At the r2SCAN+rVV10 level, K3PuSb2Se6 in C2/m shows a magnitude of ms(Pu) with SOC of 4.66 Bohr magnetons.
According to r²SCAN, YPa2O6 in Immm has a magnitude of ms(Pa) with SOC of 0.27 Bohr magnetons and a net spin moment with SOC of 0.72 μB per formula unit.
According to r²SCAN, CoIrPd in Pmmn has a magnitude of ms(Co) with SOC of 2.05 Bohr magnetons, a magnitude of ms(Pd) with SOC of 0.23 Bohr magnetons and a net spin moment with SOC of 2.13 μB per formula unit.
At the r2SCAN+U level, Ca2ScPuO6 in P21/c shows a magnitude of ms(Pu) with SOC of 2.58 Bohr magnetons and a net spin moment with SOC of 2.84 μB per formula unit.